Simulation summary

crystal  space group  theory  remark  result
Cu$_7$Al  P$\bar{6}$m2  r2SCAN  -  unit cell volume 94.06 Å³; number of atoms in the cell 8
Ga$_6$As$_3$PSb$_2$  P1  PBEsol  -  unit cell volume 288.1 Å³; number of formula units Z 1; volume per atom 24.01 Å³
In3AlN4  Cm  SevenNet-l3i5 (machine-learned potential)  -  volume of the unit cell 465.7 Å³; number of atoms in the cell 32
Cr$_7$WO$_{12}$  R$\bar{3}$  r2SCAN+U  -  cell volume (hexagonal axes, Z = 6) 1199 Å³; volume per atom 9.990 Å³
Y3Mg3PtCuZn  P-6  r2SCAN  -  conventional cell volume (Z = 1) 196.2 Å³
LaYAuZn  F$\bar{4}$3m  SOGGA  -  unit cell volume 379.3 Å³; number of atoms in the cell 16
CdAgCu  I4mm  PET-OMAD-S (machine-learned potential)  doubtful: it relaxed to a cell whose proportions differ from the given one's by over 8%  volume of the conventional unit cell (6 atoms) 94.71 Å³
Sc(OH)$_2$Br  P2$_1$/c  r2SCAN+rVV10  -  conventional cell volume (24 atoms) 354.2 Å³
cubic perovskite barium iridium trioxide  -  r2SCAN  -  volume of the conventional unit cell 65.30 Å³; number of atoms in the cell 5
Sc2Si2O7  P21/c  r2SCAN+rVV10  -  unit-cell volume (Z = 2) 248.6 Å³
carbon dioxide  P4$_2$/mnm  rVV10  doubtful: two programs disagree under rVV10  unit cell volume (Z = 2) 83.75 Å³
Fe$_5$Pd$_3$Pt$_2$  R$\bar{3}$m  PBE  -  cell volume V (hexagonal axes, Z = 3) 427.6 Å³; volume per atom 14.25 Å³
BaOs$_2$O$_6$  P$\bar{3}$1m  PBEsol  -  volume of the conventional unit cell (9 atoms) 134.0 Å³
AuCuBr6  R-3  PBEsol  -  cell volume V (hexagonal axes, Z = 3) 624.0 Å³
hafnium(IV) oxide  C2/m  PBE  -  unit cell volume (24 atoms) 351.6 Å³
sodium tetrathioantimonate  I$\bar{4}$2m  r2SCAN  -  cell volume V (16 atoms) 458.6 Å³; volume per atom 28.66 Å³